DFT results

compound & space group & system & expt. & theory & remark & heat of formation [eV per atom] \\
\hline
Ge5Te3 & P21/m & - & - & r2SCAN+rVV10 & - & 0.00 \\
Au$_{3}$Ga & Cmcm & - & - & DFT-r2SCAN & - & -0.09 \\
ordered Mg$_{0.5}$Zn$_{0.5}$SnO$_{2}$ & Pmm2 & - & - & r2SCAN+rVV10 & doubtful: it includes the strain energy of another functional's geometry & -1.62 \\
MgZrRh & P4/nmm & - & - & DFT-r2SCAN & - & -0.56 \\
Ni2Rh6Zn & C2/c & - & - & DFT-r2SCAN & - & -0.04 \\
OsC$_{2}$O$_{2}$I$_{2}$ & Pbca & - & - & DFT-r2SCAN & - & -0.62 \\
Ca$_{2}$Au$_{3}$Sn$_{5}$ & Cmc2$_{1}$ & - & - & DFT-r2SCAN & - & -0.44 \\
Mn$_{5}$Si$_{3}$ & I4mm & - & Mn5Si3 (P63/mcm): formation enthalpy = -200.9 kJ/mol, or -0.2603 eV/atom (298 K) & DFT-r2SCAN & - & -0.24 \\
C$_{18}$H$_{10}$Cl$_{2}$O$_{2}$Se$_{2}$ & P-1 & - & - & r2SCAN+D3(BJ) & - & -0.13 \\
Tl$_{2}$BeGeTe$_{4}$ & I-42m & - & - & r2SCAN+rVV10 & - & -0.28 \\
Pd$_{2}$VSe$_{6}$ & P-3m1 & - & - & DFT-r2SCAN & - & -0.45 \\
Mn2BrCl3 & C2/m & - & - & r2SCAN+U+rVV10 & - & -1.54 \\
Ca2Ir3ZnGa4 & P-4m2 & - & - & DFT-r2SCAN & - & -0.58 \\
DyNiPtO4 & P2 & - & - & r2SCAN+U & - & -1.77 \\
ScCuIn & F-43m & - & - & optB88-vdW & - & -0.25 \\
xenotime YPO$_{4}$ & I4$_{1}$/amd & - & - & r2SCAN+rVV10 & - & -3.35 \\
Pt3Cu2 & R-3m & - & - & DFT-r2SCAN & - & -0.15 \\
V12Sn3Sb & Pmmm & - & - & DFT-r2SCAN & - & -0.16 \\
Mn(HF2)F3 & C2/c & - & - & r2SCAN+U+rVV10 & - & -2.16 \\
Tl$_{3}$HgZn$_{2}$F$_{9}$ & P-3m1 & - & - & DFT-r2SCAN & - & -2.15 \\
Fr$_{4}$HfS$_{4}$ & I-42m & - & - & r2SCAN+rVV10 & - & -1.54 \\
Li2NiB2 & P4/mbm & - & - & DFT-PBEsol & - & 0.15 \\
CdPb$_{5}$S$_{6}$ & C2/m & - & - & DFT-r2SCAN & - & -0.69 \\
half-Heusler TiNiSn & F-43m & - & - & DFT-r2SCAN & - & -0.58 \\
Pt$_{5}$AgSi & P4/mmm & - & - & DFT-HSE06 & - & -0.37 \\
CaB2Se6 & Cmce & - & - & r2SCAN+rVV10 & - & -0.58 \\
Cu$_{2}$Cd$_{0.875}$Zn$_{0.125}$GeS$_{4}$ & Pmn2$_{1}$ & random solid solution & - & DFT-r2SCAN & - & -0.52 \\
LaEr$_{3}$S$_{6}$ & P2$_{1}$/m & - & - & DFT-r2SCAN & - & -2.46 \\
TiMoCo$_{4}$Ag$_{2}$ & P-4m2 & - & - & OFR2 & doubtful: it includes the strain energy of another functional's geometry & 0.25 \\
IrB & P6$_{3}$/mmc & - & - & DFT-r2SCAN & - & -0.22 \\
PbBi$_{2}$HfO$_{6}$ & R3 & - & - & DFT-PBEsol & - & -1.90 \\
Hf$_{7}$Si & I4/mmm & - & - & MACE-MPA-0 (machine-learned potential) & - & 0.00 \\